First-principles data

Within r2SCAN, tetragonal C1 Cr1 Mn1 Ti1 (space group P4/nmm, no. 129) is found to have a volume of the conventional unit cell (16 atoms) of 192.6 Å³ and a volume per atom of 12.04 Å³.

Within LDA, monoclinic As3 Ga2 In2 N1 (space group Pm, no. 6) is found to have a volume of the conventional unit cell of 170.9 Å³ and a number of atoms in the cell of 8.

monoclinic H2 Se4 Ta1 V1 (space group Pm, no. 6) was studied in r2SCAN+rVV10, where its volume of the conventional unit cell (Z = 1) equals 128.6 Å³ and its volume per atom equals 16.07 Å³.

orthorhombic C1 Lu1 Mo1 S1 (space group Pmmn, no. 59) was studied in PBE, where its volume of the conventional unit cell equals 238.1 Å³ and its number of atoms in the cell equals 16.